Simulation summary

Crystal	Symmetry	Functional	Result
FeIr3Al2	P4/mmm	DFT (r2SCAN)	mean Fe Bader volume 9.3 Å³; mean Ir Bader volume 21.1 Å³; mean Al Bader volume 4.2 Å³
triclinic Cm3Os2O10	P-1	DFT (r2SCAN)	average Bader volume of Cm 16.6 Å³; mean Os Bader volume 9.8 Å³; mean O Bader volume 11.9 Å³
rhombohedral CoZn2Cs3F9	R-3m	r²SCAN+U	mean Cs Bader volume 31.5 Å³; mean Zn Bader volume 8.8 Å³; mean Co Bader volume 9.1 Å³; mean F Bader volume 14.1 Å³
orthorhombic AlInCa	Pnma	DFT (r2SCAN)	mean Ca Bader volume 15.4 Å³; mean In Bader volume 36.1 Å³; mean Al Bader volume 22.8 Å³
rhombohedral NbEuF6	R-3m	DFT (r2SCAN)	mean Eu Bader volume 19.0 Å³; mean Nb Bader volume 11.0 Å³; mean F Bader volume 17.5 Å³
LiCrN2	Pna21	DFT (r2SCAN)	mean Li Bader volume 3.3 Å³; mean Cr Bader volume 8.1 Å³; mean N Bader volume 16.2 Å³
La2MnGe3	Fmmm	DFT (r2SCAN)	mean La Bader volume 23.6 Å³; mean Mn Bader volume 18.3 Å³; mean Ge Bader volume 25.1 Å³
Rb2KTl3Cl6	C2/m	r²SCAN+rVV10	mean Rb Bader volume 28.0 Å³; mean K Bader volume 21.6 Å³; mean Tl Bader volume 33.0 Å³; mean Cl Bader volume 36.1 Å³
ZrMn3P2	C2/m	DFT (r2SCAN)	mean Zr Bader volume 13.9 Å³; mean Mn Bader volume 11.0 Å³; mean P Bader volume 17.2 Å³
cubic Pu2AgS4	Fd-3m	r²SCAN+rVV10	mean Ag Bader volume 24.2 Å³; mean Pu Bader volume 19.4 Å³; mean S Bader volume 29.3 Å³
tetragonal Al2ScY	P4/mmm	DFT (r2SCAN)	mean Y Bader volume 17.6 Å³; mean Sc Bader volume 12.8 Å³; mean Al Bader volume 27.3 Å³
monoclinic Ga2Cu3Mg2	C2/m	DFT (r2SCAN)	mean Mg Bader volume 6.3 Å³; mean Cu Bader volume 17.5 Å³; mean Ga Bader volume 21.2 Å³
orthorhombic In5Rh2Ba	Immm	DFT (r2SCAN)	mean Ba Bader volume 28.5 Å³; mean Rh Bader volume 23.4 Å³; mean In Bader volume 23.6 Å³
triclinic CaI2·8H2O	P-1	r²SCAN+rVV10	mean Ca Bader volume 11.7 Å³; mean O Bader volume 17.7 Å³; mean H Bader volume 2.4 Å³; mean I Bader volume 52.1 Å³
tetragonal Sn2Cs3I2Cl5	I4/mmm	r²SCAN+rVV10	mean Cs Bader volume 40.4 Å³; mean Sn Bader volume 21.4 Å³; mean I Bader volume 59.5 Å³; mean Cl Bader volume 33.2 Å³
monoclinic LaRb2CsBr6	P2_1/c	r²SCAN+rVV10	mean Cs Bader volume 39.5 Å³; mean Rb Bader volume 29.8 Å³; mean La Bader volume 21.6 Å³; mean Br Bader volume 45.5 Å³
tetragonal Ga2ZnIr2	P4/mbm	DFT (r2SCAN)	mean Ir Bader volume 19.5 Å³; mean Zn Bader volume 13.2 Å³; mean Ga Bader volume 11.0 Å³
tetragonal AuFeTi2	P4/mmm	DFT (r2SCAN)	mean Ti Bader volume 10.5 Å³; mean Fe Bader volume 17.1 Å³; mean Au Bader volume 23.1 Å³
orthorhombic Ga2AuAgSr	Imm2	DFT (r2SCAN)	mean Sr Bader volume 19.3 Å³; mean Ag Bader volume 21.9 Å³; mean Au Bader volume 28.1 Å³; mean Ga Bader volume 19.9 Å³
tetragonal Ga4PtNi	P4/mmm	DFT (r2SCAN)	mean Ni Bader volume 14.7 Å³; mean Pt Bader volume 23.5 Å³; mean Ga Bader volume 14.6 Å³
CuSc6Br10	P-1	r²SCAN+rVV10	mean Cu Bader volume 28.2 Å³; mean Sc Bader volume 11.6 Å³; mean Br Bader volume 34.2 Å³
monoclinic Rb2Na2CmO4	C2/m	DFT (r2SCAN)	mean Rb Bader volume 27.7 Å³; mean Na Bader volume 9.4 Å³; average Bader volume of Cm 16.7 Å³; mean O Bader volume 18.3 Å³
trigonal ordered LaNi2In0.5Al0.5	P-3m1	DFT (r2SCAN)	mean La Bader volume 23.1 Å³; mean Ni Bader volume 18.5 Å³; mean In Bader volume 21.4 Å³; mean Al Bader volume 13.0 Å³
triclinic lithium tellurite (Li2TeO3)	P-1	r²SCAN+rVV10	mean Li Bader volume 3.0 Å³; mean Te Bader volume 20.2 Å³; mean O Bader volume 17.6 Å³
TmOs2Si2	I4/mmm	DFT (r2SCAN)	mean Tm Bader volume 14.6 Å³; mean Os Bader volume 21.7 Å³; mean Si Bader volume 11.9 Å³
orthorhombic Sn2Mg3CuS8	Imm2	DFT (r2SCAN)	mean Cu Bader volume 14.7 Å³; mean Mg Bader volume 5.8 Å³; mean Sn Bader volume 14.7 Å³; mean S Bader volume 28.7 Å³
KNbI3Cl3	R3m	r²SCAN+rVV10	mean K Bader volume 24.5 Å³; mean Nb Bader volume 12.3 Å³; mean I Bader volume 47.7 Å³; mean Cl Bader volume 33.6 Å³
orthorhombic Bi4Ca4Sr3	Immm	r²SCAN+rVV10	mean Sr Bader volume 24.1 Å³; mean Ca Bader volume 17.4 Å³; mean Bi Bader volume 62.5 Å³
Yb4Rh7Sb6	Im-3m	DFT (r2SCAN)	mean Yb Bader volume 14.9 Å³; mean Rh Bader volume 19.5 Å³; mean Sb Bader volume 22.5 Å³
C12H16ClCuN4O5	P-1	r²SCAN+rVV10	mean N Bader volume 11.1 Å³; mean H Bader volume 6.3 Å³; mean Cu Bader volume 13.6 Å³; mean C Bader volume 9.8 Å³; mean O Bader volume 17.3 Å³; mean Cl Bader volume 5.5 Å³
trigonal Cr2NiRbO8	P-3	r²SCAN+U	mean Rb Bader volume 25.1 Å³; mean Ni Bader volume 7.4 Å³; mean Cr Bader volume 7.3 Å³; mean O Bader volume 15.7 Å³
tetragonal Al3Ru2Ni	P4/mmm	DFT (r2SCAN)	mean Ni Bader volume 16.9 Å³; mean Ru Bader volume 22.0 Å³; mean Al Bader volume 5.3 Å³